When RuRh5Pd2 (I4/mmm) is calculated with r²SCAN, the orbital-resolved DOS at E$_{F}$ for Ru 4d (eV⁻¹ per Ru atom) is 1.57, the orbital-resolved DOS at E$_{F}$ for Rh 4d (eV⁻¹ per Rh atom) is 1.15 and the orbital-resolved DOS at E$_{F}$ for Pd 4d (eV⁻¹ per Pd atom) is 1.04. When the strontium gallium arsenide SrGa$_{2}$As$_{2}$ (P2/m, monoclinic) is calculated with HSE06 + SOC, the intrinsic σ/τ at 600 K is 0.00090 ×10¹⁸ per Ω m s and the intrinsic σ/τ at 900 K is 0.025 ×10¹⁸ per Ω m s. We ran r²SCAN with the coupling to phonons on the calcium rhodium arsenide CaRhAs$_{2}$ (Pnma, orthorhombic) and found that its γ (r2SCAN) is 5.82 mJ/(mol K²). We ran r²SCAN + SOC on intermetallic ScTi$_{2}$Nb (P4/mmm, tetragonal) and found that its MAE per unit volume is -0.12 MJ/m³ and its MCA energy is -0.030 meV per magnetic atom. We ran r²SCAN on Al$_{2}$Ir$_{2}$Co$_{2}$MnHf (P$\bar{4}$m2, tetragonal) and found that its on-site magnetic moment m_Hf is -0.15 μ_B, its on-site magnetic moment m_Mn is 3.35 μ_B, its on-site magnetic moment m_Co is 1.22 μ_B and its on-site magnetic moment m_Ir is 0.05 μ_B. When the rubidium yttrium fluoride Rb$_{3}$YF$_{6}$ (Fm$\bar{3}$m, cubic) is calculated with r²SCAN, the energy above hull (E$_{hull}$) is 66 meV/atom, the atomisation energy per atom is 4.67 eV atom⁻¹ and the crystallographic density D$_{x}$ is 3.49 g/cm^3. When the strontium calcium phosphide SrCa$_{3}$P$_{2}$ (R$\bar{3}$m, rhombohedral) is calculated with r²SCAN+D3(BJ), the crystallographic density D$_{x}$ is 2.071 g/cm^3, the mean nearest-neighbor separation is 2.844 Å, the unit-cell parameter a is 8.495 Å, the cell length c is 20.77 Å, the average distance d$_{avg}$ from Sr to the 3 nearest atoms is 2.980 Å and the average distance d$_{avg}$ from Ca to the 3 nearest atoms is 2.826 Å. We ran r²SCAN on Sc6AsN2S3 (C2/m) and found that its N(E$_{F}$) is 0.27 per eV per atom. We ran r²SCAN on intermetallic Mg$_{3}$ZrIr$_{4}$ (P4/mmm, tetragonal) and found that its density of states at the Fermi level with spin-orbit coupling is 0.34 per eV per atom and its atomisation energy per atom including spin-orbit effects is 5.12 eV atom⁻¹. We ran r²SCAN on BaNi2Cu (R-3m) (remark: metallic, and in good metals electrons carry most of the heat) and found that its B/G ratio is 2.59, its longitudinal wave velocity is 4.08 km s⁻¹, its v$_{t}$ is 2.06 km s⁻¹, its v$_{m}$ is 2.31 km s⁻¹, its Debye temperature is 254 K and its κ$_{min}$ is 0.62 W m⁻¹ K⁻¹. When P$\bar{6}$2m TaN(10$\bar{1}$1)/Cmce KO(111) is calculated with r²SCAN+rVV10 with HSE06 band edges (remark: this method failed a lab check: a barrier's change between two metals on one substrate), the barrier height Φ$_{Bn}$ is 2.82 eV and the barrier height Φ$_{Bp}$ is 1.41 eV. When intermetallic Sr$_{2}$Au$_{4}$In$_{2}$Ga (I4/mmm, tetragonal) is calculated with r²SCAN, the electric field gradient V$_{zz}$ at In is 3.03 ×10²¹ V/m², the η$_{Q}$(In) is 0.00, the magnitude of C$_{Q}$(In) is 56.5 MHz, the highest In NQR frequency is 9.42 MHz, the electric field gradient V$_{zz}$ at Ga is 8.23 ×10²¹ V/m² and the η$_{Q}$(Ga) is 0.00. When Y3Ni6Si2 (Im-3m) is calculated with r²SCAN, the orbital-resolved DOS at E$_{F}$ for Y 4d (eV⁻¹ per Y atom) is 0.20, the orbital-resolved DOS at E$_{F}$ for Ni 3d (eV⁻¹ per Ni atom) is 0.27 and the orbital-resolved DOS at E$_{F}$ for Si 3p (eV⁻¹ per Si atom) is 0.27. When C49-TiSi$_{2}$(010)/Si(001) interface with interstitial F (at a coverage of 0.84 × 10¹⁴ atoms cm⁻²) is calculated with r²SCAN (remark: another sort of site lies lower; the contact is strongly strained; an idealized interface; this method failed its lab check), the E$_{seg}$ (from bulk Si) is -1.83 eV and the segregation energy from bulk C49-TiSi$_{2}$ is -3.95 eV. We ran r²SCAN on Sc6MgSn (P4/mmm) and found that its mean atoms-in-molecules (AIM) basin volume for Sc is 20.5 Å³, its mean atoms-in-molecules (AIM) basin volume for Mg is 24.6 Å³ and its mean atoms-in-molecules (AIM) basin volume for Sn is 41.2 Å³. When Al0.875Ga0.125N/In0.0625Ga0.9375N on GaN(0001) is calculated with HSE06 + SOC, the conduction band offset of In$_{0.0625}$Ga$_{0.9375}$N with respect to Al$_{0.875}$Ga$_{0.125}$N is -1.290 eV, the calculated bandgap of Al$_{0.875}$Ga$_{0.125}$N is 4.799 eV and the calculated bandgap of In$_{0.0625}$Ga$_{0.9375}$N is 2.962 eV. We ran HSE06 on InB$_{3}$AsSb$_{3}$ (P3m1, trigonal) and found that its density of states within about 0.2 eV of the Fermi energy is 0.194 states/eV per atom. We ran r²SCAN on the radium protactinium nitride RaPa$_{2}$N$_{4}$ (Fd$\bar{3}$m, cubic) and found that its electron density-of-states effective mass is 2.5 m_0, its 300 K effective density of conduction-band states N$_{C}$ is 1e+20 per cm³, its energy separation between the two lowest conduction bands is 0.00 eV, its hole effective mass m$_{h}$* is 1.4 m_0, its DOS effective mass m*$_{DOS}$ (holes) is 2.8 m_0 and its 300 K effective density of valence-band states N$_{V}$ is 1.2e+20 per cm³. We ran r²SCAN+U shifted to the HSE06 gap on the calcium scandium chromium oxide Ca$_{2}$ScCrO$_{6}$ (P2$_{1}$/c, monoclinic) and found that its calculated absorption onset relative to the band gap is 0.13 eV, its threshold energy for direct absorption of 10 per micrometer is 2.04 eV, its 589 nm absorption coefficient due to k-conserving transitions is 13 per μm and its limiting efficiency of a 0.5-micrometre-thick solar cell based on the direct absorption spectrum is 24.6 %. When nickel replacing chromium in magnesium indium chromium sulfide Mg$_{2}$InCr$_{3}$S$_{8}$ (R$\bar{3}$m, rhombohedral) (on 1 of 6 sublattice sites) is calculated with r²SCAN (remark: not the ground state), the M$_{tot}$ per cell is 16 μ_B and the highest spin moment of any atom is 2.924 μ_B. When amorphous IZO (In:Zn = 94:6) is calculated with r²SCAN+rVV10 (remark: a learned potential made the glass), the mass density ρ$_{m}$ is 6.79 g/cm^3. When intermetallic TaFeNiRu (Pmmm, orthorhombic) is calculated with r²SCAN, the unscreened Drude plasma frequency ħω_p is 4.77 eV, the minimum principal-axis bare plasma energy ħω_p,min is 4.44 eV, the lowest-energy plasmon is 16.07 eV, the fraction of incident sunlight absorbed by an opaque specimen is 40 %, the T$_{lum}$ (film thickness 10 nm) is 10 % and the width of the photon-energy range with hyperbolic dispersion is 0.00 eV. We ran r²SCAN+U shifted to the HSE06 gap on GaAl2VO6 (R3) and found that its static refractive index n(0) is 1.88, its ε$_{inf}$ is 3.53, its index of refraction at 589 nm is 1.90, its Δn(λ → ∞) is 0.039, its birefringence at 589 nm is 0.042 and its Abbe number V$_{d}$ is 48. When the (0001) facet of intermetallic Y$_{2}$Ir$_{3}$Al (R$\bar{3}$m, rhombohedral) (half a layer of Al termination above Y) is calculated with r²SCAN, the surface formation energy is 1.91 J/m^2. We ran r²SCAN on the rhodium zinc germanide Rh$_{5}$Zn$_{4}$Ge (P4/mmm, tetragonal) and found that its maximum ρλ over the transport axes is 24.1 ×10⁻¹⁶ Ω m². We ran PET-OMat-S (machine-learned potential) on chalcopyrite AgGaS2 (I-42d) (-3% biaxial strain in the (110) plane) and found that its frequency of the lowest Γ-point optical mode (negative values denote imaginary frequencies) is 23.92 cm-1. We ran r²SCAN on Y4Pd12Ga (Im-3m) and found that its electric field gradient V$_{zz}$ at Y is 0.15 ×10²¹ V/m², its η$_{Q}$(Y) is 0.00 and its electric field gradient V$_{zz}$ at Ga is 0.00 ×10²¹ V/m². When indium(II) sulfide (R3m, rhombohedral) is calculated with r²SCAN, the energy above hull (E$_{hull}$) is 98 meV/atom, the atomisation energy per atom is 3.28 eV atom⁻¹ and the crystallographic density D$_{x}$ is 5.04 g/cm^3. In experiments on InS (orthorhombic, Pnnm), the density is 5.2 g/cm³ (298 K). When strontium molybdenum trioxide (C2/m, monoclinic) is calculated with r²SCAN+U, the normalized volume derivative of the magnetic moment, (V/M)(dM/dV) is 0.61 and the bulk modulus under hydrostatic loading is 174 GPa. We ran r²SCAN on intermetallic WMn$_{4}$Al$_{3}$ (P4/mmm, tetragonal) and found that its density of states at the Fermi level with spin-orbit coupling is 0.32 per eV per atom and its atomisation energy per atom including spin-orbit effects is 4.06 eV atom⁻¹. When C$_{24}$H$_{30}$Fe$_{4}$O$_{14}$ (P$\bar{1}$, triclinic) is calculated with r²SCAN+rVV10, the shear modulus of elasticity is 16.3 GPa, the modulus of elasticity is 40.9 GPa, the ν is 0.26, the crystallographic density D$_{x}$ is 1.98 g/cm^3, the bulk modulus under hydrostatic loading is 24.4 GPa and the Ranganathan–Ostoja-Starzewski anisotropy index is 3.0. When Y3RhIr2In3 (P-62m) is calculated with r²SCAN (remark: metallic, and in good metals electrons carry most of the heat), the B/G ratio is 3.04, the longitudinal wave velocity is 4.16 km s⁻¹, the v$_{t}$ is 1.99 km s⁻¹, the v$_{m}$ is 2.24 km s⁻¹, the Debye temperature is 241 K and the κ$_{min}$ is 0.59 W m⁻¹ K⁻¹.